DFT results

| Formula | Symmetry | Functional | Remark | Result |
|---|---|---|---|---|
| CuInO2 | P4mm, #99 | PBEsol+U | - | unit cell volume (Z = 1) 46.13 Å³; volume per atom 11.53 Å³ |
| tolbachite (CuCl2) | C2/m | DFT-PBE | - | cell volume 167.6 Å³; number of formula units Z 2 |
| TaAs2 | C2/m, #12 | vdW-DF3-opt2 | - | unit-cell volume 216.2 Å³; number of atoms in the cell 12 |
| Ba2SmMgN3 | Cm, #8 | DFT (r2SCAN) | - | cell volume V (Z = 20) 2897 Å³ |
| WMo11 | Immm | EAM (force field) | - | volume of the unit cell 376.0 Å³; number of formula units Z 2; volume per atom 15.67 Å³ |
| V2RhPt | P4/mmm, #123 | hybrid DFT (HSE06) | - | conventional cell volume (Z = 1) 54.03 Å³; volume per atom 13.51 Å³ |
| Au2BiGaO4 | P-3m1, #164 | DFT (r2SCAN) | - | cell volume V (Z = 1) 118.0 Å³ |
| ZnAu2SiSe4 | I-4 | DFT (r2SCAN) | - | volume of the unit cell (16 atoms) 379.8 Å³ |
| He2Ba2CuScO4 | P4/mmm, #123 | DFT (r2SCAN) | - | cell volume (10 atoms) 143.8 Å³; volume per atom 14.38 Å³ |
| Cs2MoCl6 | Fm-3m, #225 | r2SCAN+U+rVV10 | - | cell volume V 1060 Å³; number of atoms in the cell 36 |
| Pd2Co8Ni | C2/m, #12 | DFT-PBEsol | - | cell volume (Z = 2) 248.0 Å³ |
| MnGe4SSe4 | R3m, #160 | DFT-PBEsol | not the ground state | unit-cell volume (hexagonal axes) 617.4 Å³; number of atoms in the cell 30 |
| KHTeO4 | C2/c, #15 | DFT (r2SCAN) | - | unit cell volume 387.2 Å³; number of formula units Z 4 |
| LaBiO3 | Pnma, #62 | r2SCAN+rVV10 | - | cell volume 326.6 Å³; number of formula units Z 4; volume per atom 16.33 Å³ |
| Ba2Sr2Ca5 | C2/m, #12 | DFT (r2SCAN) | - | conventional cell volume (Z = 2) 919.4 Å³; volume per atom 51.08 Å³ |
| Y3BiO4Br4 | P4mm, #99 | DFT (r2SCAN) | - | unit cell volume (Z = 1) 255.1 Å³ |
| Ti4GaC2 | R-3m | DFT (r2SCAN) | - | cell volume V (hexagonal axes, Z = 3) 282.2 Å³ |
| cubic CaTa2O6 | - | r2SCAN+rVV10 | - | unit cell volume 467.6 Å³; number of formula units Z 4 |
| WRh2 | I4/mmm, #139 | HSE12s | - | unit cell volume 84.72 Å³; number of formula units Z 2 |
| Ta2NbV3C3 | P3m1, #156 | PET-OMat-S (machine-learned potential) | - | unit cell volume (Z = 1) 112.8 Å³ |
| LaNi2Ag3 | P6/mmm | OFR2 | - | cell volume V 106.0 Å³; number of atoms in the cell 6 |
| NiAs-type VP | - | MACE-MPA-0 (machine-learned potential) | - | volume of the conventional unit cell (4 atoms) 52.74 Å³; volume per atom 13.18 Å³ |
| Ti2TaVSi8 | C222 | PET-MAD-S 1.6 (machine-learned potential) | - | unit cell volume 326.2 Å³; number of formula units Z 2 |
| half-Heusler ZrRhBi | - | MS0 | - | volume of the unit cell 259.5 Å³; number of formula units Z 4 |